DFT results

With PBEsol+DMFT at 600 K with a fixed double counting, paramagnetic, we obtain for LaCo4B (P6/mmm) (double counting: fixed, kelvin: 600) a DMFT gap in the paramagnetic phase of 0.0 eV, a DMFT quasiparticle mass enhancement m*/m_b of 2.30, a DMFT electronic specific heat coefficient per formula unit of 84.0 mJ/(mol K²), a maximum single-axis long-lived local moment of the paramagnetic phase from DMFT of 1.20 Bohr magnetons and a largest unscreened (instantaneous) local moment along one axis within DMFT of 1.72 Bohr magnetons.

Calculations on Ir2NiLa4 (C2/m) with r²SCAN yield a reflectivity for light of wavelength 450 nm of 39 %, a reflectivity for light of wavelength 550 nm of 48 %, a reflectivity for light of wavelength 633 nm of 50 % and a reflectivity for light of wavelength 650 nm of 51 %.